We ran HSE06 + SOC on the In<sub>x</sub>Al<sub>1−x</sub>As (x = 0.25)/In<sub>0.375</sub>Ga<sub>0.625</sub>As<sub>0.75</sub>Sb<sub>0.25</sub> heterojunction, strained to InP (001) and found that its CBO (In<sub>0.375</sub>Ga<sub>0.625</sub>As<sub>0.75</sub>Sb<sub>0.25</sub> − In<sub>0.25</sub>Al<sub>0.75</sub>As) is -0.679 eV, its VBO (In<sub>0.25</sub>Al<sub>0.75</sub>As − In<sub>0.375</sub>Ga<sub>0.625</sub>As<sub>0.75</sub>Sb<sub>0.25</sub>) is -0.623 eV, its calculated E<sub>g</sub>(In<sub>0.25</sub>Al<sub>0.75</sub>As) is 1.753 eV and its calculated E<sub>g</sub>(In<sub>0.375</sub>Ga<sub>0.625</sub>As<sub>0.75</sub>Sb<sub>0.25</sub>) is 0.451 eV. When orthorhombic indium aluminum selenide InAlSe<sub>3</sub> (space group Cmc2<sub>1</sub>, orthorhombic) (temperature: 600 K) is calculated with r²SCAN+rVV10, the lattice thermal conductivity along the a axis within a single 100 nm grain is 1.6 W/mK, the phonon thermal conductivity in the b direction inside one 100 nm grain is 0.32 W/mK and the lattice thermal conductivity along the c axis within a single 100 nm grain is 1.3 W/mK. When Ga<sub>Ge</sub><sup>0</sup> (site 2 of 3) in tetragonal lanthanum zinc gallium germanide La<sub>2</sub>Zn<sub>3</sub>GaGe<sub>4</sub> (space group P-4m2, tetragonal) (relative to the pure elements, supercell of 30 atoms) is calculated with WC (remark: doubtful: it includes the strain energy of another functional's geometry), the defect formation energy is -0.16 eV. When trigonal cadmium mercury zinc sulfide CdHgZn<sub>2</sub>S<sub>4</sub> (space group P3m1, trigonal) is calculated with PET-OMAD-S+D3(BJ) (machine-learned potential), the ΔE<sub>f</sub> is -0.63 eV atom⁻¹. We ran r2SCAN on rhombohedral yttrium scandium aluminum sulfide YSc<sub>2</sub>AlS<sub>6</sub> (space group R3, rhombohedral) (temperature: 300 K) and found that its phonon thermal conductivity (κ<sub>ph</sub>) is 3.4 W/mK, its lattice thermal conductivity κ<sub>pure</sub> of isotopically pure material is 3.4 W/mK, its lattice thermal conductivity at a crystallite size of 100 nm is 2.2 W/mK, its phonon thermal diffusivity D<sub>ph</sub> is 1.9 mm²/s, its volumetric specific heat at constant volume is 1.76 MJ/(m³ K) and its anharmonic phonon linewidth as a percentage of phonon frequency (weighted by heat capacity) is 2.3. When Pm-3m FeCo(110) on I-43d Bi4Si3O12(110) is calculated with r²SCAN+rVV10, the smallest cross-interface atomic separation is 1.90 Å and the interface dipole Δ is 0.245 eV. We ran r²SCAN+rVV10 on monoclinic C<sub>8</sub>H<sub>7</sub>NO<sub>3</sub> (space group Pc, monoclinic) and found that its electric field gradient V<sub>zz</sub> at N is -5.91 ×10²¹ V/m², its asymmetry parameter η of the N EFG tensor is 0.46, its N quadrupolar coupling magnitude is 2.92 MHz and its highest ν<sub>NQR</sub>(N) is 2.52 MHz. We ran r2SCAN on monoclinic Rb<sub>4</sub>GeO<sub>4</sub> (space group P2<sub>1</sub>/c, monoclinic) and found that its DOS effective mass m<sub>d</sub>* of the conduction band is 0.40 m_e, its conduction band effective density of states N<sub>c</sub> at 300 K is 6.4e+18 cm^-3, its energy separation to the next conduction band is 1.47 eV, its hole effective mass is 14 m_e, its m*<sub>DOS</sub>,h is 15 m_e and its effective density of states in the valence band at 300 K is 1.5e+21 cm^-3. When rhombohedral bismuth iron scandium oxide BiFe<sub>2</sub>ScO<sub>6</sub> (space group R3, rhombohedral) (temperature: 600 K) is calculated with r²SCAN+U, the median phonon MFP for thermal transport is 24 nm, the median v<sub>g</sub> (heat carriers) is 3.0 km s⁻¹ and the thermal-conductivity-weighted median phonon lifetime is 8.6 ps. When the K<sub>x</sub>Ag<sub>1−x</sub>NbO<sub>3</sub> (x = 0.5)/KTa<sub>x</sub>Nb<sub>1−x</sub>O<sub>3</sub> (x = 0.5) heterojunction, strained to KTa<sub>0.5</sub>Nb<sub>0.5</sub>O<sub>3</sub> (001) is calculated with a dielectric-dependent hybrid + SOC (remark: this method failed a lab check: barrier for electrons), the CBO (KTa<sub>0.5</sub>Nb<sub>0.5</sub>O<sub>3</sub> − K<sub>0.5</sub>Ag<sub>0.5</sub>NbO<sub>3</sub>) is 0.233 eV. When the (101) facet of tetragonal intermetallic MgZr<sub>2</sub>Au<sub>3</sub> (space group P4/mmm, tetragonal) (11.9 Å thick layer) is calculated with r²SCAN+D3(BJ) (remark: doubtful: it includes the strain energy of another functional's geometry), the γ<sub>surf</sub> is 1.93 J/m². When the (110) facet of half-Heusler ScNiSb (spin polarization neglected) is calculated with r2SCAN, the γ<sub>surf</sub> is 1.52 J/m².